strontium magnesium phosphide (SrMg2P2) in P-3m1; the study of doping limits (r²SCAN, against HSE06's band edges); E_pin(p-type) − E_VBM: -0.02 eV; CBM energy minus n-type Fermi-level pinning energy: -0.54 eV; higher of the two doping limits, each measured into the gap from its band edge: -0.02 eV
Ta5Mo4Cr in P4/mmm; r²SCAN; EFG tensor eigenvalue Vzz for Cr: -1.17 ×10²¹ V/m²; asymmetry parameter of the electric field gradient at Cr: 0.00; magnitude of e²qQ/h at the Cr site: 4.25 MHz; highest zero-field quadrupole resonance frequency of the Cr nuclei: 2.13 MHz